Calculated properties

We ran r2SCAN+rVV10 on monoclinic Tl2(SH)Br (P2_1/m, No. 11) and found that its hydrogen electric field gradient (Vzz) is 2.14 ×10²¹ V/m², its ηQ(H) is 0.02, its H quadrupolar coupling magnitude is 0.148 MHz, its H NQR frequency ν_NQR (highest line) is 0.112 MHz, its sulfur electric field gradient (Vzz) is 15.0 ×10²¹ V/m² and its ηQ(S) is 0.09.

We ran r²SCAN on trigonal GaSnSb (P-3m1, No. 164) and found that its formation energy is -0.09 eV/atom.

We ran r²SCAN on tetragonal Y5Ru2Sn (I4/mcm, No. 140) and found that its single-crystal elastic constant C11 is 104 GPa, its single-crystal elastic constant C12 is 60.3 GPa, its single-crystal elastic constant C13 is 52.3 GPa, its single-crystal elastic constant C33 is 65.5 GPa, its single-crystal elastic constant C44 is 30.0 GPa and its single-crystal elastic constant C66 is 28.7 GPa.

When triclinic RbK2Br3 (P1, No. 1) is calculated with DSH, the theoretical band gap Eg is 7.55 eV.

We ran r2SCAN+rVV10 with HSE06 band edges on K_Ba in monoclinic Ba3In2P4 (C2/c, No. 15) (8f site at (0.12, 0.37, 0.54), most favorable growth conditions for the defect) and found that its formation energy E_f of the defect with charge 0 for a Fermi level at the top of the valence band is 0.84 eV and its formation energy E_f of the defect with charge -1 for a Fermi level at the top of the valence band is 0.85 eV.

We ran r2SCAN+rVV10 shifted to the HSE06 gap on triclinic C11H15ClN4O (P-1, No. 2) and found that its long-wavelength refractive index is 1.75, its clamped-ion dielectric permittivity ε(∞) is 3.05, its n(589 nm) is 1.80, its zero-frequency electronic birefringence Δn(0) is 0.396, its birefringence at 589 nm is 0.476 and its Abbe no. is 18.

When orthorhombic LiAsF6·H2O (Imma, No. 74) is calculated with r2SCAN shifted to the HSE06 gap, the refractive index along the a axis at 589 nm is 1.40, the index of refraction along b at a wavelength of 589 nm is 1.42 and the n (E ∥ c, λ = 589 nm) is 1.41.

When tetragonal WSi2 (I4/mmm) is calculated with HSE, the formation energy is -0.37 eV/atom. Experimentally, it has a formation enthalpy of -92.9 kJ/mol (tetragonal).

We ran HSE on Co_La in A-lanthana and found that its (+/0) defect level above the top of the valence band is 0.94 eV, its (+/0) defect level below the bottom of the conduction band is 4.34 eV, its (0/-) defect level above the top of the valence band is 2.02 eV, its (0/-) defect level below the bottom of the conduction band is 3.25 eV, its (-/2-) defect level above the top of the valence band is 4.44 eV and its (-/2-) defect level below the bottom of the conduction band is 0.84 eV.

We ran optPBE-vdW on monoclinic Mg4NbPN6 (Cm, No. 8) and found that its formation energy is -1.10 eV/atom.

We ran HSE on monoclinic Ca2Pt3O8 (C2/m, No. 12) and found that its theoretical band gap Eg is 3.16 eV.

We ran GGA-PBEsol on trigonal InAl5P2As4 (P3m1, No. 156) and found that its conduction-band effective mass is 0.34 m_0.

When monoclinic Sr2ZrSnO6 (C2/m, No. 12) is calculated with r²SCAN, the lowest zone-centre optic mode frequency (negative when imaginary) is 68.41 cm-1, the one-third of the trace of the high-frequency dielectric tensor is 4.005 and the long-wavelength refractive index n∞ averaged over polarisation directions is 2.001.

When NaInGe2Cl6 (C2/c) is calculated with r2SCAN+rVV10, the mean Bader charge on sodium atoms is 0.90 e, the mean Bader charge on indium atoms is 0.82 e, the mean Bader charge on germanium atoms is 1.14 e and the mean Bader charge on chlorine atoms is -0.67 e.

When the (001) surface of LaScSi (I4/mmm) is calculated with r²SCAN, the E_surf is 0.62 J m⁻².

When holes in α-GaPO4 (P3121) is calculated with r2SCAN + SOC (remark: The holes are so heavy that they may hop rather than move in bands, which the calculation assumes), the Seebeck coefficient S at T = 300 K and doping concentration 1e+18 cm⁻³ is 835 μV/K, the Seebeck coefficient S at T = 300 K and doping concentration 1e+19 cm⁻³ is 637 μV/K, the Seebeck coefficient S at T = 300 K and doping concentration 1e+20 cm⁻³ is 438 μV/K and the Seebeck coefficient S at T = 300 K and doping concentration 1e+21 cm⁻³ is 238 μV/K.

When cubic Mg6HfO8 (Fm-3m, No. 225) (for T = 600 K) is calculated with r²SCAN, the 50% thermal conductivity accumulation frequency at 100 nm grain size is 99 cm-1 and the 90% thermal conductivity accumulation frequency at 100 nm grain size is 294 cm-1.

We ran r2SCAN+rVV10 with HSE06 band edges on hexagonal YCuO2(10-10)/rhombohedral NaYS2(0001) and found that its valence band offset of YCuO2 with respect to NaYS2 is -0.606 eV and its conduction band offset of YCuO2 with respect to NaYS2 is 0.141 eV.

When cubic Y12Fe6In (Im-3, No. 204) is calculated with r²SCAN, the magnetic moment is 0.47 μ_B/atom.

When LiBS2O8 (Pc) is calculated with r²SCAN, the modulus of rigidity is 19.5 GPa, the Young's modulus is 49.1 GPa, the Poisson's ratio (μ) is 0.26, the density is 2.28 g/cm³, the B is 31.2 GPa and the AU is 0.66.

We ran GGA-PBEsol on monoclinic LiLa2RuO6 (C2/m, No. 12) ((001) in-plane biaxial strain of -3.6%, no out-of-plane cell relaxation) and found that its magnetic moment is 0.30 μ_B/atom.

When Lu2Ni3B6 (Cmmm) is calculated with r²SCAN, the real permittivity ε′ at 633 nm is -4.9 and the imaginary part of the relative permittivity at 633 nm is 20.

We ran HSE on rhombohedral ScIn(BO3)2 (R-3, No. 148) and found that its bulk modulus calculated with the HSE06 hybrid functional is 174.3 GPa, its modulus of rigidity from HSE06 is 83 GPa and its modulus of elasticity (HSE06) is 215 GPa.

We ran HSE on cubic Fr2PtF6 (Fm-3m, No. 225) and found that its theoretical band gap Eg is 5.00 eV.